First-principles data

In₄GaSb₄P (Imm2, No. 44) / PBEsol / cell volume V (20 atoms) 626.4 Å³
HfPdNi2Ge2 (P4mm) / PBEsol / cell volume V (6 atoms) 86.23 Å³ / volume per atom 14.37 Å³
MgScInC (P6̄m2, No. 187) / r²SCAN / cell volume V 150.7 Å³ / number of formula units Z 2 / volume per atom 18.84 Å³
Tl₂CO₃ (C2/m, No. 12) / r²SCAN / cell volume V 415.3 Å³ / number of atoms in the cell 24
CaHI (P4/nmm, No. 129) / rev-vdW-DF2 / cell volume V (Z = 2) 139.6 Å³
LiSbTe₂ (R3̄m, No. 166) / PBEsol / cell volume V (hexagonal axes, 12 atoms) 328.4 Å³
Ba₃SiSe (Imma, No. 74) / vdW-DF-C09 / cell volume V (20 atoms) 832.3 Å³
YFe10Si2 (Immm) / PBE / cell volume V 327.9 Å³ / number of atoms in the cell 26 / volume per atom 12.61 Å³
WSO₆ (Cmmm, No. 65) / MACE-MPA-0 (machine-learned potential) / cell volume V 599.3 Å³ / number of atoms in the cell 48 / volume per atom 12.48 Å³
Li2TaOsS6 (R3) / PBEsol / cell volume V (hexagonal axes, Z = 3) 515.2 Å³
Mo₄Ni₃ (P6/mmm, No. 191) / PBEsol / cell volume V 91.55 Å³ / number of atoms in the cell 7 / volume per atom 13.08 Å³
Mg₃Au₂In (P4/mmm, No. 123) / MACE-MPA-0 (machine-learned potential) / cell volume V (Z = 1) 118.4 Å³
TaRh₃Co₃Al (Amm2, No. 38) / r2SCAN+rVV10 / cell volume V 203.5 Å³ / number of formula units Z 2
Hf₂Zr₅InC₆Bi (P3m1, No. 156) / r²SCAN / cell volume V 229.9 Å³ / number of atoms in the cell 15 / volume per atom 15.33 Å³
TiIrO₃ (R3c, No. 161) / revPBE / cell volume V (hexagonal axes, Z = 6) 334.1 Å³
CaAu₅Si₂ (Immm, No. 71) / LDA / cell volume V (Z = 2) 289.1 Å³ / volume per atom 18.07 Å³
Mn₂CrCl₆ (Pnnm, No. 58) / r²SCAN / cell volume V 401.8 Å³ / number of formula units Z 2
Ca2SnTe3 (P-3m1) / PBEsol / cell volume V (Z = 1) 188.7 Å³
LiIn2AlSb2Te2 (P-421m) / r2SCAN+rVV10 / cell volume V (16 atoms) 513.4 Å³
YNiAg (Pmma, No. 51) / r²SCAN / cell volume V 119.5 Å³ / number of formula units Z 2
CsK₃F₄ (R3̄m, No. 166) / HSE06 / cell volume V (hexagonal axes, 24 atoms) 511.9 Å³ / volume per atom 21.33 Å³
Al2WCN2 (P3m1) / PBEsol / cell volume V (24 atoms) 251.0 Å³
Mg2ZnGeO4 (C2/m) / MACE-MPA-0 (machine-learned potential) / cell volume V 173.0 Å³ / number of atoms in the cell 16
NaWO3 (Pm-3m) / LDA / cell volume V 56.40 Å³ / number of formula units Z 1
TiPd₇ (Fm3̄m, No. 225) / PBEsol / cell volume V (Z = 4) 465.2 Å³
Nb2ZrSeTe5 (P3m1) / r2SCAN+D3(BJ) / cell volume V (Z = 1) 242.4 Å³
ScAgSe₂ (P3̄m1, No. 164) / PBEsol / cell volume V (Z = 1) 83.23 Å³
Ge₂Sb₂S₅ (Cm, No. 8) / r²SCAN / cell volume V 432.1 Å³ / number of formula units Z 2
Co₂PdTe₆ (P3̄1m, No. 162) / r2SCAN+rVV10 / cell volume V (Z = 1) 207.9 Å³
SrPbBr₄ (P4/nmm, No. 129) / r2SCAN+D3(BJ) / cell volume V 383.2 Å³ / number of formula units Z 2 / volume per atom 31.93 Å³
Zr₄NiP (P4/mcc, No. 124) / PBE / cell volume V 222.8 Å³ / number of formula units Z 2 / volume per atom 18.57 Å³
Cd2GeS4 (I-4) / PBEsol / cell volume V 322.2 Å³ / number of formula units Z 2